First-principles data

When YAu2Al (R-3m) is calculated with r2SCAN meta-GGA, the daylight through a 10 nm film is 51 %, the width of hyperbolic range is 0.00 eV and the mean interband ε2 from 800 to 2500 nm is 26.
When Ba2CaAu2 (P4/mbm) is calculated with r2SCAN meta-GGA, the daylight through a 10 nm film is 51 %, the width of hyperbolic range is 0.00 eV and the mean interband ε2 from 800 to 2500 nm is 35.
When LiNiCo2F8 (Cmmm) is calculated with r2SCAN+U, the daylight through a 10 nm film is 97 %, the width of hyperbolic range is 0.31 eV and the mean interband ε2 from 800 to 2500 nm is 0.02.
We ran r2SCAN meta-GGA on Ba5Zn4Ga (P4/mmm) and found that its daylight through a 10 nm film is 34 %, its width of hyperbolic range is 0.00 eV and its mean interband ε2 from 800 to 2500 nm is 27.
When niobium dioxide (P2/c) is calculated with r2SCAN meta-GGA, the daylight through a 10 nm film is 64 %, the width of hyperbolic range is 0.00 eV and the mean interband ε2 from 800 to 2500 nm is 22.
We ran r2SCAN meta-GGA on Sc3TiC2S2 (P3m1) and found that its daylight through a 10 nm film is 33 %, its width of hyperbolic range is 0.27 eV and its mean interband ε2 from 800 to 2500 nm is 4.9.
We ran r2SCAN meta-GGA on BaPd2SnP (P4/nmm) and found that its daylight through a 10 nm film is 53 %, its width of hyperbolic range is 0.00 eV and its mean interband ε2 from 800 to 2500 nm is 26.
We ran r2SCAN meta-GGA on CaSc5S6 (C2/m) and found that its daylight through a 10 nm film is 83 %, its width of hyperbolic range is 0.00 eV and its mean interband ε2 from 800 to 2500 nm is 11.
When ThCr2Si2-type BaPd2As2 (I4/mmm) is calculated with r2SCAN meta-GGA, the daylight through a 10 nm film is 42 %, the width of hyperbolic range is 0.00 eV and the mean interband ε2 from 800 to 2500 nm is 13.
We ran r2SCAN meta-GGA on Ca2IrAuC (P4/mmm) and found that its daylight through a 10 nm film is 41 %, its width of hyperbolic range is 0.14 eV and its mean interband ε2 from 800 to 2500 nm is 14.
We ran r2SCAN meta-GGA on MgSc4Se5 (I4/m) and found that its daylight through a 10 nm film is 85 %, its width of hyperbolic range is 0.00 eV and its mean interband ε2 from 800 to 2500 nm is 16.
When Sr2AgHg (Amm2) is calculated with r2SCAN meta-GGA, the daylight through a 10 nm film is 54 %, the width of hyperbolic range is 0.00 eV and the mean interband ε2 from 800 to 2500 nm is 36.
We ran r2SCAN+rVV10 on Ba4IrBr4 (C2/m) and found that its daylight through a 10 nm film is 74 %, its width of hyperbolic range is 0.70 eV and its mean interband ε2 from 800 to 2500 nm is 1.8.
We ran r2SCAN meta-GGA on CaSc3S4 (Cmmm) and found that its daylight through a 10 nm film is 86 %, its width of hyperbolic range is 0.00 eV and its mean interband ε2 from 800 to 2500 nm is 7.5.